Na2Pb3Cl8 (C2/m); r2SCAN+rVV10; formation energy: -1.6 eV per atom
triclinic C13H6Te12 (#2); vdW-DF-cx (remark: doubtful: it includes the strain energy of another functional's geometry); formation energy: 0.6 eV per atom
tetragonal HfV2H4 (#88); r²SCAN; formation energy: -0.3 eV per atom
triclinic Sn2ZrTiS4Se4 (#2); rev-vdW-DF2; formation energy: -0.8 eV per atom
orthorhombic Sr3Ni2 (#65); r²SCAN; formation energy: 0.1 eV per atom
triclinic C10H12Br2O2 (#2); r2SCAN+rVV10; formation energy: -0.2 eV per atom
orthorhombic Ag2In3Sn3 (#21); r2SCAN+SOC; formation energy: 0.1 eV per atom
orthorhombic FeCl2F2 (#65); r2SCAN+U+rVV10; formation energy: -1.5 eV per atom
ZnInSbF6 (P3); r2SCAN+rVV10; formation energy: -2.3 eV per atom
Pb2Bi2O7 (Cm); r²SCAN; formation energy: -1.1 eV per atom
tetragonal CaIr2Ga2 (#129); r²SCAN; formation energy: -0.7 eV per atom
triclinic C14H28MnN6O4S2 (#2); r2SCAN+rVV10; formation energy: -0.3 eV per atom